First-principles data

1. KNa3Te2 [P-4m2]: PBE conventional cell volume 217.6 Å³, number of formula units Z 1
2. SrFe(AsO4)2 [C2/m]: r²SCAN+U conventional cell volume (24 atoms) 319.7 Å³